Computed values

We ran LDA on TiNi2Al [Fm-3m] and found that its unit cell volume (16 atoms) is 191.9 Å³. When WRh4 [I4/m] is calculated with SevenNet-l3i5 (machine-learned potential), the unit cell volume is 145.4 Å³ and the number of formula units Z is 2. We ran r²SCAN on Ba2TlNbO6 [Fm-3m] and found that its unit cell volume is 600.2 Å³, its number of formula units Z is 4 and its volume per atom is 15.00 Å³. When Cs2PdCdBr6 [I4/mmm] is calculated with HSE, the unit-cell volume (Z = 2) is 711.4 Å³. When Ba3Cu11 [Immm] is calculated with r2SCAN+rVV10, the unit cell volume is 530.3 Å³, the number of formula units Z is 2 and the volume per atom is 18.94 Å³. When Li2ZnGeSe4 [I-42m] is calculated with rev-vdW-DF2, the unit cell volume (16 atoms) is 374.3 Å³. We ran LAK on Cr2AlC MAX phase [P63/mmc] and found that its volume of the unit cell is 94.80 Å³, its number of formula units Z is 2 and its volume per atom is 11.85 Å³. We ran MACE-MPA-0 (machine-learned potential) on A15 V3Pd [Pm-3n] and found that its cell volume V (8 atoms) is 110.3 Å³. When SrInCdSb2 [P3m1] is calculated with MACE-MPA-0 (machine-learned potential), the unit cell volume is 165.1 Å³ and the number of formula units Z is 1. When CsCl-type AuZn is calculated with GGA-PBEsol, the volume of the unit cell (2 atoms) is 30.62 Å³. When GaAl3Sb4 [P-4m2] is calculated with MACE-MPA-0 (machine-learned potential), the cell volume V (8 atoms) is 238.9 Å³. When CaPt4Si4 [I4/m] is calculated with GGA-PBE, the cell volume V is 364.7 Å³ and the number of formula units Z is 2. We ran PET-OMat-S (machine-learned potential) on BaTiN2 [I-42d] and found that its volume of the conventional unit cell is 280.8 Å³ and its number of atoms in the cell is 16. We ran r²SCAN on Ag2AlBS4 [Pc] and found that its unit cell volume is 299.8 Å³, its number of atoms in the cell is 16 and its volume per atom is 18.74 Å³. When NpV2O6 [C2/m] is calculated with r2SCAN+U, the volume of the conventional unit cell is 211.7 Å³, the number of formula units Z is 2 and the volume per atom is 11.76 Å³. We ran GGA-PBE on w-aluminum nitride and found that its unit cell volume is 42.58 Å³ and its number of atoms in the cell is 4. We ran MACE-MPA-0+D3(BJ) (machine-learned potential) on sulvanite copper niobium selenide and found that its volume of the unit cell (8 atoms) is 175.4 Å³. We ran SevenNet-0 (machine-learned potential) on La2SbF2Br [P4mm] (remark: doubtful: it relaxed to a cell whose proportions differ from the given one's by over 8%) and found that its unit cell volume is 140.3 Å³ and its number of formula units Z is 1. When HfTi4Bi4 [I4/m] is calculated with r²SCAN, the unit cell volume is 438.3 Å³ and the number of atoms in the cell is 18. When YTe5 [P4/nmm] is calculated with GGA-PBE, the conventional cell volume is 407.5 Å³ and the number of atoms in the cell is 12. We ran r2SCAN+rVV10 on Bi4Sb2STe8 [C2/m] and found that its cell volume is 997.9 Å³ and its number of atoms in the cell is 30. When Ca2Cu17 [R-3m] is calculated with r²SCAN, the unit cell volume (hexagonal axes, Z = 3) is 770.6 Å³. We ran HSE on NiPdZn2As2 [P-4m2] and found that its unit cell volume is 96.82 Å³ and its number of atoms in the cell is 6. We ran r²SCAN on Sc5PtNi4 [P4/mmm] and found that its volume of the conventional unit cell (10 atoms) is 160.4 Å³.